DFT results

Crystal & Symmetry & Case & observed & Method & Remark & Result \\
\hline
intermetallic Ta2Pd & P4/nmm, tetragonal & neutral B_i, supercell size: 24 atoms & - & r²SCAN & - & density of states within about 0.4 eV of the Fermi energy 0.712 states/eV per atom \\
Pb5Ti5O14 (lead titanium oxide) & P1, triclinic & - & - & r2SCAN+U & - & single-crystal elastic constant C11 106 GPa; single-crystal elastic constant C12 49.3 GPa; single-crystal elastic constant C13 65.3 GPa; single-crystal elastic constant C22 174 GPa; single-crystal elastic constant C23 62.1 GPa; single-crystal elastic constant C33 207 GPa \\
NaNiUSe3 (sodium nickel uranium selenide) & Cmcm, orthorhombic & - & - & r²SCAN & - & calculated VBM-to-CBM gap of the insulating spin channel 1.56 eV \\
HfTiMnIn & P4mm & - & - & r²SCAN & - & mean imaginary dielectric constant ε₂ due to interband transitions at wavelengths of 800 to 2500 nm 32 \\
Ta2NiS5 & Cmcm & holes & - & HSE06 + spin-orbit coupling & - & peak thermoelectric power factor per relaxation time at room temperature 10 ×10¹⁰ W/(m K² s); peak thermoelectric power factor per relaxation time at 600 K 19 ×10¹⁰ W/(m K² s); peak thermoelectric power factor per relaxation time at 900 K 23 ×10¹⁰ W/(m K² s) \\
Ca3B2N4 & Pnnm & O on N's site, site 4g at 0.44 0.73 0, in the growth that favours it most & - & r2SCAN with HSE06 band edges & further charges may be stable & formation energy for EF in the middle of the band gap 0.60 eV \\
B2 FeSi & - & - & FeSi (P213): formation enthalpy = -18.38 kcal/mol, or -0.3985 eV/atom (298 K) & r²SCAN & - & enthalpy of formation -0.3 eV/atom \\
InK3Si2O7 & P63/mmc, hexagonal & - & - & r²SCAN & - & E above hull 0.0 meV/atom; energy of cohesion 5.13 eV/atom; density 3.48 g cm⁻³ \\